| Formula | Method | Remark | Work of separation without relaxation [J/m2] | Interfacial spacing [Å] | WF of the contact [eV] | Vacuum level shift on adding the 2D layer [eV] |
|---|---|---|---|---|---|---|
| single-layer GaTe on a TaSe2 electrode | r2SCAN+rVV10 | - | 0.256 | 3.568 | 5.619 | -0.463 |
| single-layer MoSi2N4 on a Cd(0001) electrode | r2SCAN+rVV10 | - | 0.399 | 3.315 | 3.920 | -0.373 |
| single-layer HfS2 on a Fe(110) electrode | r2SCAN+rVV10 | - | 1.62 | 1.95 | 5.04 | 0.00400 |
| single-layer PtS2 on a TaN(110) electrode | r2SCAN+rVV10 | the sheet didn't stay whole | 3.97 | 2.16 | 4.57 | 0.930 |